Computed values

With DFT (PBE), we obtain for a neutral V<sub>Te</sub> center (next to 1 Te and 2 Zr) in a sheet of zirconium pentatelluride (ZrTe<sub>5</sub>) (36-atom simulation cell) a thickness t measured between outermost atomic centres of 5.577 angstrom, an average displacement of first-nearest-neighbor atoms away from the defect site of -0.397 angstrom and a maximum atomic displacement in the host lattice of 1.348 angstrom.

With DFT (PBEsol), we obtain for a 2D sheet of Ge<sub>4</sub>NH<sub>4</sub>I a thickness t measured between outermost atomic centres of 4.419 angstrom, an a-axis lattice constant of 4.734 angstrom, a b lattice parameter of 6.791 angstrom and a mean first-shell distance ⟨R⟩ for the I site of 2.596 angstrom.